First-principles data

| crystal | symmetry | case | theory | remark | result |
|---|---|---|---|---|---|
| FePdF6 | R-3 | - | r2SCAN+U | - | 15 component of the elastic stiffness tensor in Voigt notation -4.9 GPa |
| TiNi3 | P63/mmc, no. 194 | - | r²SCAN | - | real part ε_1 of the complex permittivity for 633 nm light 13; dielectric loss factor ε″ at 633 nm wavelength 45 |
| MnAl2 | P4/mmm, no. 123 | at the lattice parameters of MnGa2 | r²SCAN | - | mean NN distance 2.526 Å; mean distance d_avg of the 6 nearest atoms from the Al site 2.558 Å |
| Pt2Cu3Ag3 | Fmmm, no. 69 | - | PET-OMAD-S (machine-learned potential) | doubtful: the cell and its end members may not have kept one structure | ΔH_mix relative to PtCu3 (Pm-3m) and PtAg3 (Pm-3m) 67.71 meV per atom |
| C12H16S2 | Pc, no. 7 | - | r2SCAN+rVV10 | - | volume 9.3 A^3/atom |
| Ag3CrF8 | C222, no. 21 | - | r2SCAN+U | - | Drude plasma frequency 0.35 eV; square root of the mean-square Fermi velocity 1.02 ×10⁵ m/s; λ × ρ_0 461 ×10⁻¹⁶ Ω m²; ħω_p,min 0.12 eV; highest plasma frequency ω_p in any direction 0.49 eV; ρ × λ (best axis) 242 ×10⁻¹⁶ Ω m² |
| La8Ir24ZnGa15 | Cmm2, no. 35 | - | r²SCAN | - | net spin moment 0.00 μ_B/atom |
| NaSr2Nb2O7 | I4/mmm, no. 139 | (0 0 1) facet | r²SCAN | - | electron work function 1.02 eV |
| W2GaC | P63/mmc, no. 194 | - | HSE | without LO-TO splitting | top zone-centre optical mode 652 cm^-1 |
| Ca2ScWO6 | P21/c, no. 14 | (0 0 1) facet, terminated by Ca2O2 over 2 O, from the bulk band edges | r2SCAN+U | - | E_vac − E_VBM 2.49 eV |
| Cs2SiP2 | Ibam | - | r2SCAN+rVV10 | - | pressure derivative of the band gap -15.2 meV/GPa; theoretical band gap volume deformation potential 0.33 eV; theoretical direct-gap volume deformation potential a_V 1.91 eV; incompressibility K 21.8 GPa |
| V2P | Pnma, no. 62 | (2 1 0) facet, terminated by P over V | r²SCAN | - | mean in-plane tensile surface stress 2.6 N/m |
| BeHgZn3Te5 | Imm2, no. 44 | - | r²SCAN | - | formation enthalpy -0.44 eV atom⁻¹ |
| F-43m CdTe(110) on Fm-3m CeO2(110) | - | - | r2SCAN+rVV10 | - | work of interfacial separation 0.50 J m-2; shortest distance across the interface 2.23 Å; interface dipole potential 1.94 eV |
| RbGdHgS3 | Cmcm | - | r2SCAN+rVV10 | - | E_above_hull 24 meV per atom; cohesion energy 4.00 eV atom⁻¹; ρ 5.55 g/cm³; E_form (SOC) -1.491 eV atom⁻¹ |
| RbInP | C2/m, no. 12 | - | MN12-SX | - | theoretical bandgap 0.69 eV |